DFT results

NiInTiSe3 (P21/m) was studied in DFT-HSE06, where its largest unsigned sphere-projected magnetic moment among nickel sites equals 0.96 Bohr magnetons.

Within DFT-HSE06, C2CoLi2O6 (P21/c) is found to have a largest unsigned sphere-projected magnetic moment among cobalt sites of 2.61 Bohr magnetons.

Within DFT-HSE06, MnMoTeO6 (P21212) is found to have a largest unsigned sphere-projected magnetic moment among manganese sites of 4.22 Bohr magnetons.

Ag2CuN4O12 (P-1) was studied in DFT-HSE06, where its largest unsigned sphere-projected magnetic moment among copper sites equals 0.75 Bohr magnetons.